DFT results

MACE-MPA-0 (machine-learned potential) run on zinc-blende BeSe [F-43m] finished: cell volume V = 142.1 Å³, number of atoms in the cell = 8
r²SCANh run on ScGdO₃ [P6₃cm, hexagonal] finished: conventional cell volume = 411.6 Å³, number of atoms in the cell = 30
DFT-r2SCAN run on HfVSi [I4/mmm] finished: unit cell volume = 190.3 Å³, number of formula units Z = 4
DFT-r2SCAN run on B2 HgCa finished: unit cell volume (Z = 1) = 53.25 Å³
DFT-r2SCAN run on AgAl₃Ti₄ [I4/mmm, tetragonal] finished: unit cell volume = 259.6 Å³, number of atoms in the cell = 16
DFT-r2SCAN run on Ca₄Sr₃Ba [Pmn2₁, orthorhombic] finished: cell volume = 814.6 Å³, number of formula units Z = 2
DFT-r2SCAN run on Be₃Pd₂Si [R3̄m, rhombohedral] finished: cell volume (hexagonal axes, Z = 3) = 193.1 Å³
DFT-PBEsol run on Al₄Ru₆WTi [Pmmm, orthorhombic] finished: unit-cell volume (12 atoms) = 163.5 Å³